Calculated properties

GGA-PBEsol run on NaCl-type barium selenide, at 6 GPa finished: calculated smallest direct gap = 1.705 eV; vs experiment: BaSe (NaCl type, Fm-3m) at ambient pressure: smallest direct gap 3.66 eV (single crystal, 2 K, direct gap at X point)